First-principles data

DFT (r2SCAN) predicts that Rb2TiO3 (Cmce) has a mean phonon frequency (Rb) of 82 cm-1, a mean phonon frequency (Ti) of 379 cm-1 and a mean phonon frequency (O) of 367 cm-1.

DFT (r2SCAN) gives HfZrIr6 (P4/mmm) a states at the Fermi level of 0.65 per eV per atom.

r2SCAN+rVV10 predicts that cubic InP (110)/tetragonal AgInSe<sub>2</sub> (110) (remark: not checked against measurements) has a valence offset (film less substrate) of -0.10 eV and a conduction offset (film less substrate) of 0.61 eV.

HSE06, with r2SCAN's spin-orbit correction predicts that Si<sub>3</sub>As<sub>4</sub> (P-43m) has a computed band gap in the cell of 0.88 eV.

DFT (r2SCAN) gives Ca<sub>2</sub>ZnAl<sub>7</sub> (P-4m2) a plasma frequency of 4.28 eV, a rms Fermi velocity of 8.07 ×10⁵ m/s, a resistivity times mean free path of 23.4 ×10⁻¹⁶ Ω m², a lowest plasma frequency of 2.14 eV, a highest plasma frequency of 5.01 eV and a resistivity times mean free path along best axis of 17.4 ×10⁻¹⁶ Ω m².

r2SCAN+rVV10 gives F-43m GaAs(110) on F-43m ScPdSb(110) a work of separation of 1.20 J/m², a shortest distance across of 2.51 Å and an interface dipole of 0.342 eV.

DFT (r2SCAN) predicts that a neutral In vacancy in Sc4Pd3In (Im-3m) has a change of the net moment by a vacancy of 0.00 μB.

DFT (r2SCAN) gives CrB on Ge(001) an interface energy of 1.94 J/m².

DFT (r2SCAN) predicts that Hf<sub>4</sub>ZrN<sub>4</sub> (I4/m) has a lattice constant a of 7.202 Å, a lattice constant c of 4.504 Å, a density of 12.24 g/cm³, a mean distance to the nearest neighbour of 2.217 Å, a shortest distance from Hf to its first shell of neighbours of 2.203 Å and a longest distance from Hf to its first shell of neighbours of 2.262 Å.

DFT (r2SCAN) predicts that the (131) face of Ta<sub>3</sub>O<sub>7</sub>F (Cmmm) (a half layer of OF termination above 2 O) has an outer atoms move out from slab middle (F) of 0.65 Å and an outer atoms move out from slab middle (O) of -0.14 Å.

DFT (r2SCAN) gives YCo<sub>2</sub>Al<sub>3</sub> (P6/mmm) a largest spin moment within a sphere of 0.79 μB and a best other order less best altermagnet of -25 meV per magnetic atom.

hybrid DFT (HSE06) predicts that the (01-12) face of ordered Ga<sub>0.25</sub>Al<sub>1.75</sub>O<sub>3</sub> (R-3) (a half layer of O termination above 4 O and 4 Al, from the bulk band edges) has a surface electron affinity of 2.13 eV.

DFT (r2SCAN) predicts that the (10-11) face of Mg<sub>3</sub>Pt (P6<sub>3</sub>/mmc) (Mg termination above 2 Mg) has a surface energy of 1.00 J/m².

DFT (r2SCAN) gives Pt2AgZn3 (P4/mmm) a mean Bader charge (Pt) of -0.71 e, a mean Bader charge (Ag) of -0.22 e and a mean Bader charge (Zn) of 0.55 e.

DFT (r2SCAN) gives VPd (Pmma) (uniaxially strained by +1.5% along [100], zero transverse strain) a lowest optical phonon at the zone centre (negative if imaginary) of 33.29 cm⁻¹.

DFT (r2SCAN) gives Ti5BAs3 (P63/mcm) a density of 6.15 g/cm³, an energy above competing phases of 38 meV/atom, a cohesive energy of 5.25 eV/atom and a states at Fermi level of 0.38 per eV per atom.

r2SCAN+rVV10 predicts that Ba<sub>2</sub>FeSbS<sub>5</sub> (Pnma) has a distance to the next valence band of its spin of 0.03 eV.

r2SCAN+rVV10 predicts that Pnma PdGe(101) on Ccce AuSn4(001) has a work of separation of 1.51 J/m², a shortest distance across of 2.61 Å and a contact potential of 0.519 eV.

vdW-DF3-opt2 predicts that the (001) surface of YAlC (Cmcm) has a surface energy of 1.39 J/m².

r2SCAN+rVV10 predicts that C<sub>8</sub>H<sub>2</sub>O<sub>4</sub>Cl<sub>4</sub> (P2<sub>1</sub>/c) has a bulk modulus of 13 GPa.

WC gives B<sub>4</sub>N<sub>3</sub>Sb (Amm2) (with the lattice vectors of B<sub>4</sub>N<sub>3</sub>As) a density of states within about 0.2 eV of the Fermi level of 0.090 states/eV per atom.

hybrid DFT (HSE06) gives MnPd<sub>2</sub>F<sub>8</sub> (C2/c) a sizes of the largest moments within atomic spheres (Mn) of 3.26 μB and a sizes of the largest moments within atomic spheres (Pd) of 0.37 μB.

r2SCAN + spin-orbit coupling predicts that NaScMo₂O₈ (P3̄m1) has a valence spin splitting of 0.00 meV, a valence spin splitting coefficient α of 0.00 eV Å, a conduction spin splitting of 0.00 meV and a conduction spin splitting coefficient α of 0.00 eV Å.

DFT (r2SCAN) predicts that LaTiIr (P4/nmm) has an electrons per atom (filled shells, Ir 5d) of 8.0 and a band centre from the Fermi level (filled shells, Ir 5d) of -3.04 eV.